{"formula": "LaIn4", "sg": "Imma, no. 74", "xc": "r²SCAN", "orbital-resolved DOS at E_F for La 5d (eV⁻¹ per La atom)": 0.47, "orbital-resolved DOS at E_F for La 4f (eV⁻¹ per La atom)": 0.17, "orbital-resolved DOS at E_F for In 5s (eV⁻¹ per In atom)": 0.098, "orbital-resolved DOS at E_F for In 5p (eV⁻¹ per In atom)": 0.27}
{"formula": "Tm3Ir", "sg": "Pnma, no. 62", "xc": "r²SCAN", "orbital-resolved DOS at E_F for Tm 5d (eV⁻¹ per Tm atom)": 0.74, "orbital-resolved DOS at E_F for Ir 5d (eV⁻¹ per Ir atom)": 0.21}
{"formula": "VZn5", "sg": "Cmmm, no. 65", "xc": "r²SCAN", "orbital-resolved DOS at E_F for V 3d (eV⁻¹ per V atom)": 0.96, "orbital-resolved DOS at E_F for Zn 3d (eV⁻¹ per Zn atom)": 0.007}
{"formula": "La4SiSeS2", "sg": "P2/m, no. 10", "xc": "r²SCAN+rVV10", "orbital-resolved DOS at E_F for La 5d (eV⁻¹ per La atom)": 0.54, "orbital-resolved DOS at E_F for La 4f (eV⁻¹ per La atom)": 0.099, "orbital-resolved DOS at E_F for Si 3p (eV⁻¹ per Si atom)": 0.15, "orbital-resolved DOS at E_F for Se 4p (eV⁻¹ per Se atom)": 0.054, "orbital-resolved DOS at E_F for S 3p (eV⁻¹ per S atom)": 0.052}
{"formula": "Ba5Mg4Ga", "sg": "P4/mmm, no. 123", "xc": "r²SCAN", "orbital-resolved DOS at E_F for Ba 5d (eV⁻¹ per Ba atom)": 0.90, "orbital-resolved DOS at E_F for Ga 4s (eV⁻¹ per Ga atom)": 0.029, "orbital-resolved DOS at E_F for Ga 4p (eV⁻¹ per Ga atom)": 0.82}
{"formula": "PaFeSi2", "sg": "Pnma, no. 62", "xc": "r²SCAN", "orbital-resolved DOS at E_F for Pa 6d (eV⁻¹ per Pa atom)": 0.34, "orbital-resolved DOS at E_F for Pa 5f (eV⁻¹ per Pa atom)": 1.26, "orbital-resolved DOS at E_F for Fe 3d (eV⁻¹ per Fe atom)": 0.72, "orbital-resolved DOS at E_F for Si 3p (eV⁻¹ per Si atom)": 0.15}
{"formula": "Fe3Ge", "sg": "I4/mmm, no. 139", "xc": "r²SCAN", "orbital-resolved DOS at E_F for Fe 3d (eV⁻¹ per Fe atom)": 0.59, "orbital-resolved DOS at E_F for Ge 4s (eV⁻¹ per Ge atom)": 0.049, "orbital-resolved DOS at E_F for Ge 4p (eV⁻¹ per Ge atom)": 0.25}
{"formula": "NbV2W3Mo6", "sg": "Cmmm, no. 65", "xc": "r²SCAN", "orbital-resolved DOS at E_F for Nb 4d (eV⁻¹ per Nb atom)": 0.30, "orbital-resolved DOS at E_F for V 3d (eV⁻¹ per V atom)": 0.51, "orbital-resolved DOS at E_F for W 5d (eV⁻¹ per W atom)": 0.27, "orbital-resolved DOS at E_F for Mo 4d (eV⁻¹ per Mo atom)": 0.33}
{"formula": "HfNbAl", "sg": "Imma", "xc": "r²SCAN", "orbital-resolved DOS at E_F for Hf 5d (eV⁻¹ per Hf atom)": 1.37, "orbital-resolved DOS at E_F for Nb 4d (eV⁻¹ per Nb atom)": 0.87, "orbital-resolved DOS at E_F for Al 3p (eV⁻¹ per Al atom)": 0.16}
{"formula": "Ta2Mn3Fe", "sg": "P6_3/mmc, no. 194", "xc": "r²SCAN", "orbital-resolved DOS at E_F for Ta 5d (eV⁻¹ per Ta atom)": 0.59, "orbital-resolved DOS at E_F for Mn 3d (eV⁻¹ per Mn atom)": 0.64, "orbital-resolved DOS at E_F for Fe 3d (eV⁻¹ per Fe atom)": 0.74}
{"formula": "LaPt2In3", "sg": "P6/mmm, no. 191", "xc": "r²SCAN", "orbital-resolved DOS at E_F for La 5d (eV⁻¹ per La atom)": 0.68, "orbital-resolved DOS at E_F for La 4f (eV⁻¹ per La atom)": 0.085, "orbital-resolved DOS at E_F for Pt 5d (eV⁻¹ per Pt atom)": 0.25, "orbital-resolved DOS at E_F for In 5s (eV⁻¹ per In atom)": 0.035, "orbital-resolved DOS at E_F for In 5p (eV⁻¹ per In atom)": 0.33}
{"formula": "V4GaSiC2", "sg": "P-6m2, no. 187", "xc": "r²SCAN", "orbital-resolved DOS at E_F for V 3d (eV⁻¹ per V atom)": 0.73, "orbital-resolved DOS at E_F for Ga 4s (eV⁻¹ per Ga atom)": 0.001, "orbital-resolved DOS at E_F for Ga 4p (eV⁻¹ per Ga atom)": 0.061, "orbital-resolved DOS at E_F for Si 3p (eV⁻¹ per Si atom)": 0.19, "orbital-resolved DOS at E_F for C 2p (eV⁻¹ per C atom)": 0.037}
{"formula": "Hf2GeSi", "sg": "Amm2, no. 38", "xc": "r²SCAN", "orbital-resolved DOS at E_F for Hf 5d (eV⁻¹ per Hf atom)": 0.33, "orbital-resolved DOS at E_F for Ge 4s (eV⁻¹ per Ge atom)": 0.010, "orbital-resolved DOS at E_F for Ge 4p (eV⁻¹ per Ge atom)": 0.060, "orbital-resolved DOS at E_F for Si 3p (eV⁻¹ per Si atom)": 0.078}
{"formula": "Ba3NiIr2O9", "sg": "P63/mmc", "xc": "r²SCAN+U", "orbital-resolved DOS at E_F for Ba 5d (eV⁻¹ per Ba atom)": 0.082, "orbital-resolved DOS at E_F for Ni 3d (eV⁻¹ per Ni atom)": 0.13, "orbital-resolved DOS at E_F for Ir 5d (eV⁻¹ per Ir atom)": 1.57, "orbital-resolved DOS at E_F for O 2p (eV⁻¹ per O atom)": 0.31}
{"formula": "V5Al2H2", "sg": "C2/m, no. 12", "xc": "r²SCAN", "orbital-resolved DOS at E_F for V 3d (eV⁻¹ per V atom)": 0.86, "orbital-resolved DOS at E_F for Al 3p (eV⁻¹ per Al atom)": 0.11, "orbital-resolved DOS at E_F for H 1s (eV⁻¹ per H atom)": 0.011}
{"formula": "V2RuB2", "sg": "Cmmm", "xc": "r²SCAN", "orbital-resolved DOS at E_F for V 3d (eV⁻¹ per V atom)": 1.08, "orbital-resolved DOS at E_F for Ru 4d (eV⁻¹ per Ru atom)": 0.69, "orbital-resolved DOS at E_F for B 2p (eV⁻¹ per B atom)": 0.069}
{"formula": "Sr3Pd2Ga2", "sg": "Pbcm, no. 57", "xc": "r²SCAN", "orbital-resolved DOS at E_F for Sr 4d (eV⁻¹ per Sr atom)": 0.42, "orbital-resolved DOS at E_F for Pd 4d (eV⁻¹ per Pd atom)": 0.17, "orbital-resolved DOS at E_F for Ga 4s (eV⁻¹ per Ga atom)": 0.022, "orbital-resolved DOS at E_F for Ga 4p (eV⁻¹ per Ga atom)": 1.03}
{"formula": "ScTiCoRh", "sg": "P4mm, no. 99", "xc": "r²SCAN", "orbital-resolved DOS at E_F for Sc 3d (eV⁻¹ per Sc atom)": 0.34, "orbital-resolved DOS at E_F for Ti 3d (eV⁻¹ per Ti atom)": 0.66, "orbital-resolved DOS at E_F for Co 3d (eV⁻¹ per Co atom)": 0.17, "orbital-resolved DOS at E_F for Rh 4d (eV⁻¹ per Rh atom)": 0.20}
{"formula": "Hf2Zr4Ga3C3", "sg": "C2/c, no. 15", "xc": "r²SCAN", "orbital-resolved DOS at E_F for Hf 5d (eV⁻¹ per Hf atom)": 0.40, "orbital-resolved DOS at E_F for Zr 4d (eV⁻¹ per Zr atom)": 0.48, "orbital-resolved DOS at E_F for Ga 4s (eV⁻¹ per Ga atom)": 0.024, "orbital-resolved DOS at E_F for Ga 4p (eV⁻¹ per Ga atom)": 0.17, "orbital-resolved DOS at E_F for C 2p (eV⁻¹ per C atom)": 0.041}
{"formula": "plutonium beryllide (PuBe13)", "sg": "Fm-3c, no. 226", "xc": "r²SCAN", "orbital-resolved DOS at E_F for Pu 6d (eV⁻¹ per Pu atom)": 0.45, "orbital-resolved DOS at E_F for Pu 5f (eV⁻¹ per Pu atom)": 0.99}
{"formula": "Ir2PtZn6", "sg": "P6/mmm, no. 191", "xc": "r²SCAN", "orbital-resolved DOS at E_F for Ir 5d (eV⁻¹ per Ir atom)": 0.56, "orbital-resolved DOS at E_F for Pt 5d (eV⁻¹ per Pt atom)": 0.20, "orbital-resolved DOS at E_F for Zn 3d (eV⁻¹ per Zn atom)": 0.007}
{"formula": "Sc6Ni2Al", "sg": "Immm, no. 71", "xc": "r²SCAN", "orbital-resolved DOS at E_F for Sc 3d (eV⁻¹ per Sc atom)": 0.82, "orbital-resolved DOS at E_F for Ni 3d (eV⁻¹ per Ni atom)": 0.32, "orbital-resolved DOS at E_F for Al 3p (eV⁻¹ per Al atom)": 0.18}
{"formula": "La5Ir2AuIn2", "sg": "P4/mbm, no. 127", "xc": "r²SCAN", "orbital-resolved DOS at E_F for La 5d (eV⁻¹ per La atom)": 0.66, "orbital-resolved DOS at E_F for La 4f (eV⁻¹ per La atom)": 0.085, "orbital-resolved DOS at E_F for Ir 5d (eV⁻¹ per Ir atom)": 0.19, "orbital-resolved DOS at E_F for Au 5d (eV⁻¹ per Au atom)": 0.049, "orbital-resolved DOS at E_F for In 5s (eV⁻¹ per In atom)": 0.043, "orbital-resolved DOS at E_F for In 5p (eV⁻¹ per In atom)": 0.43}
{"formula": "Sr4PdGa3", "sg": "Pmm2, no. 25", "xc": "r²SCAN", "orbital-resolved DOS at E_F for Sr 4d (eV⁻¹ per Sr atom)": 0.47, "orbital-resolved DOS at E_F for Pd 4d (eV⁻¹ per Pd atom)": 0.16, "orbital-resolved DOS at E_F for Ga 4s (eV⁻¹ per Ga atom)": 0.022, "orbital-resolved DOS at E_F for Ga 4p (eV⁻¹ per Ga atom)": 0.76}